Calculated properties

Crystal & Symmetry & Case & Functional & Harmonic heat capacity at 298 K by r2SCAN [J/(mol K)] & lab value \\
\hline
rhombohedral SrAl$_2$Sb$_2$O$_7$ & R32, no. 155 & - & r2SCAN, harmonic, at constant volume & 220 & - \\
ZrO2 & C2/m & - & r2SCAN, harmonic, at constant volume & 57.3 & ZrO2 (monoclinic, P21/c): heat capacity = 56.04 J/(mol K) (298 K) \\
hexagonal Ag$_3$Sb & P6$_3$/mmc, no. 194 & - & r2SCAN, harmonic, at constant volume & 98.4 & Ag3Sb (phase not stated): heat capacity = 101.7 J/(mol K) (298 K) \\
tetragonal Si$_3$P$_4$ & I$\bar{4}$2m, no. 121 & - & r2SCAN, harmonic, at constant volume & 141.4 & - \\
monoclinic RbSc$_{13}$Ti$_6$S$_{32}$ & P2/m, no. 10 & - & r2SCAN+rVV10, harmonic, at constant volume & 1154 & - \\
Sr2Zr7O16 & R-3 & - & r2SCAN, harmonic, at constant volume & 482 & - \\
alpha-molybdenum ditelluride (MoTe2) & - & - & r2SCAN+rVV10, harmonic, at constant volume & 70.8 & - \\
tetragonal Ni2SmSi2 & I4/mmm & - & r2SCAN, harmonic, at constant volume & 112.0 & - \\
tetragonal zircon BiVO4 & I41/amd & - & r2SCAN, harmonic, at constant volume & 115.8 & - \\
monoclinic IrN$_2$ (iridium pernitride) & P2$_1$/c, no. 14 & - & r2SCAN, harmonic, at constant volume & 44.7 & - \\
Ti3NbN4 & Pm-3m & at: R & r2SCAN, harmonic, at constant volume & 152.0 & - \\
hexagonal Mg$_2$InN & P6$_3$/mmc, no. 194 & - & r2SCAN, harmonic, at constant volume & 82.8 & - \\
triclinic BaGa$_2$GeSe$_6$ (BGGSe) & P1, no. 1 & - & r2SCAN, harmonic, at constant volume & 236 & - \\
tetragonal Ag$_2$BeSiS$_4$ & I$\bar{4}$, no. 82 & - & r2SCAN, harmonic, at constant volume & 169.6 & - \\
orthorhombic Te$_2$SeO$_7$ & Pmn2$_1$, no. 31 & - & r2SCAN+rVV10, harmonic, at constant volume & 187 & - \\
Ti2Pd3 & Cmcm & - & r2SCAN, harmonic, at constant volume & 118.5 & - \\